[r2SCAN meta-GGA] MnFeGe in P-3m1: specific heat (300 K) = 0.398 J g⁻¹ K⁻¹, electronic contribution to the heat capacity = 1.2 J/(mol K)
[r2SCAN meta-GGA] tungsten digermanide (WGe2) in Pnma: specific heat (300 K) = 0.215 J g⁻¹ K⁻¹, electronic contribution to the heat capacity = 0.3 J/(mol K)
[r2SCAN meta-GGA] Ti2Ge3Si in C222_1: specific heat (300 K) = 0.412 J g⁻¹ K⁻¹, electronic contribution to the heat capacity = 1.2 J/(mol K)
[r2SCAN meta-GGA] titanium diphosphide (TiP2) in Pnma: specific heat (300 K) = 0.598 J g⁻¹ K⁻¹, electronic contribution to the heat capacity = 0.6 J/(mol K)
[r2SCAN meta-GGA] IrGe in Pnma: specific heat (300 K) = 0.184 J g⁻¹ K⁻¹, electronic contribution to the heat capacity = 0.8 J/(mol K)
[r2SCAN meta-GGA] Y2Ru2O7 in Fd-3m: specific heat (300 K) = 0.439 J g⁻¹ K⁻¹, electronic contribution to the heat capacity = 1 J/(mol K)
[r2SCAN meta-GGA] orthorhombic molybdenum digermanide (MoGe2): specific heat (300 K) = 0.290 J g⁻¹ K⁻¹, electronic contribution to the heat capacity = 0.3 J/(mol K)
[r2SCAN meta-GGA] alpha-titanium silicon carbide (Ti3SiC2): specific heat (300 K) = 0.581 J g⁻¹ K⁻¹, electronic contribution to the heat capacity = 1.2 J/(mol K)
[r2SCAN meta-GGA] iron monoboride (FeB) in Cmcm: specific heat (300 K) = 0.554 J g⁻¹ K⁻¹, electronic contribution to the heat capacity = 0.6 J/(mol K)
[r2SCAN meta-GGA] purple plague (AuAl2): specific heat (300 K) = 0.279 J g⁻¹ K⁻¹, electronic contribution to the heat capacity = 0.6 J/(mol K)
[r2SCAN meta-GGA] Sc5Pd4Si6 in Immm: specific heat (300 K) = 0.419 J g⁻¹ K⁻¹, electronic contribution to the heat capacity = 3 J/(mol K)
[r2SCAN meta-GGA] VPt3 in Pm-3m: specific heat (300 K) = 0.157 J g⁻¹ K⁻¹, electronic contribution to the heat capacity = 2.8 J/(mol K)